DFT results

Within r2SCAN meta-GGA, La₂MgZn₅ (No. 63) is found to have an unscreened intraband plasma energy of 2.70 eV, a lowest principal unscreened plasma frequency of 1.98 eV, a lowest plasmon energy of 11.90 eV, a plasmonic FOM (−Re ε/Im ε) at 633 nm of 0.18, a solar-weighted absorptance of an optically thick sample of 36 % and a visible light transmission (VLT) through a 10 nm film of 24 %.